Computed values

r2SCAN run on M-YTaO4 (C2/c) finished: elastic stiffness C11 = 290 GPa, elastic stiffness C12 = 84.7 GPa, elastic stiffness C13 = 150 GPa, elastic stiffness C22 = 243 GPa, elastic stiffness C23 = 96.9 GPa, elastic stiffness C33 = 295 GPa
r2SCAN run on Sr2Pd3AlSn4 (P-4m2, No. 115) finished: reflectance trough wavelength = 510 nm, reflectance at the dip = 41 %
r2SCAN+U with independent particles and HSE06's gap run on Ni2InNbO6 (R3, No. 146), gap: HSE06, wavelength: 589, thickness: 500 finished: spread in the absorption edge across light polarizations = 0.04 eV, α(589 nm) = 0.00 per μm, maximum theoretical power conversion efficiency (PCE) of a solar absorber layer 500 nm thick = 0.0 %, independent-particle electronic dielectric constant = 4.64, Abbe number Vd = 25.0
r2SCAN run on SrLaCuO4 (I4mm, No. 107) finished: shear modulus G = 79.1 GPa, Young's modulus = 201 GPa, Poisson coefficient = 0.27, density = 6.41 g/cm3, bulk modulus B = 147 GPa, A^U = 0.10
r2SCAN+U run on BaLaMnF7 (I4mm, No. 107) finished: density = 5.08 g/cm3, E_compound − E_competing phases = 273 meV atom⁻¹
HSE06 run on GeS1−xSex (x = 0.896) (Pnma, No. 62), random solid solution finished: energy of the lowest conduction band near the k-point (0, 0.36, 0) above the valence-band top = 1.46 eV, energy of the lowest conduction band near the k-point (0, 0.38, 0.22) above the valence-band top = 1.49 eV, energy of the lowest conduction band near the k-point (0, 0.48, 0.09) above the valence-band top = 1.50 eV
r2SCAN run on Ca2Au3Sn (Fmmm) finished: occupation n_5d per Au atom = 9.8, gold 5d band centre (filled states only, Fermi level at zero) = -4.52 eV, occupation n_5s per Sn atom = 1.7, tin 5s band centre (filled states only, Fermi level at zero) = -7.44 eV, occupation n_5p per Sn atom = 3.5, tin 5p band centre (filled states only, Fermi level at zero) = -2.54 eV
r2SCAN shifted to the HSE06 gap run on LiNbFeSn (F-43m, No. 216) finished: direct absorption coefficient at 589 nm = 93 per μm, ideal solar conversion efficiency of a 0.5 micron thick PV cell without phonon-assisted absorption = 16.2 %
r2SCAN run on CsLu2F7 (Cmmm) finished: direction-averaged optical dielectric constant = 2.252, static refractive index n(0) averaged over directions = 1.501
r2SCAN run on BaBiAlO4 (P2_1/m, No. 11) finished: one-dimensional rms displacement of Ba atoms at 298 K = 0.107 angstrom, one-dimensional rms displacement of Bi atoms at 298 K = 0.107 angstrom, one-dimensional rms displacement of Al atoms at 298 K = 0.099 angstrom, one-dimensional rms displacement of O atoms at 298 K = 0.129 angstrom
HSE06 run on alpha-Al2O3, pair made of C on the O site and Cu at an interstitial site (remark: the host may rearrange around C_O–Cu_i(+3); a level of C_O–Cu_i may be missing) finished: total magnetic moment in charge state +3 = 0 μ_B
PET-OMat-S (machine-learned potential) run on RhCoP (P4/nmm, No. 129) finished: Hill shear modulus = 92.57 GPa, Hill-averaged Young's modulus = 244.1 GPa, C11 = 316.5 GPa, C12 = 153.3 GPa, C13 = 161.1 GPa, C33 = 463.3 GPa
r2SCAN run on Re2Co21B6 (Fm-3m, No. 225) finished: μ_0M_s = 0.99 T, spin polarisation at the Fermi level = -56 %
r2SCAN+U run on MnSc2CrO6 (P2_1/c, No. 14), temp. 300 K finished: 50% quantile of the κL-weighted phonon frequency distribution for a 100 nm grain size = 108 cm^-1, 90% quantile of the κL-weighted phonon frequency distribution for a 100 nm grain size = 340 cm^-1
r2SCAN+rVV10 run on film of W (110) on Si2N2O (010) (remark: this method failed its lab check) finished: reversible work per unit area to separate the interface into two free surfaces = 2.77 J m⁻², work of adhesion (capped at twice the metal surface energy) = 2.77 J m⁻², contact angle = 107 deg
PBEsol run on ScCoSn4 (Fmmm), Rh substituting for Co, 1 in 4 finished: DOS within ~0.4 eV of EF = 0.524 states/eV per atom
HSE06 run on Ba2SrTaO6 (C2/m, No. 12) finished: calculated E_gap = 0.3 eV
r2SCAN+rVV10 run on BaMg3ZnTe5 (P213) finished: ΔHf = -1.1 eV/atom
r2SCAN run on Sc3Mo3Ru10B4 (Amm2, No. 38) finished: occupation n_2p per B atom = 2.4, boron 2p band centre (filled states only, Fermi level at zero) = -4.17 eV
r2SCAN run on PdNi2Tl (P4/mmm, No. 123) finished: ΔHf = 0.1 eV/atom
r2SCAN run on LiSb4F13 (I-4, No. 82) finished: volume per atom = 15 Å³ per atom
r2SCAN+rVV10 run on NaCl-type NpSb finished: small-sphere absorption in water over the 400–700 nm range = 12 μm²/μm³, small-sphere absorption in water over the 700–1350 nm range = 5.6 μm²/μm³
r2SCAN run on BaPtOsO6 (P312) finished: Os magnetic moment = 0.85 μ_B
r2SCAN with HSE06's shift run on amorphous Si55B36Al9 oxide (remark: a learned potential made the glass) finished: calculated Eg (Tauc) = 7.670 eV, RI at 633 nm = 1.483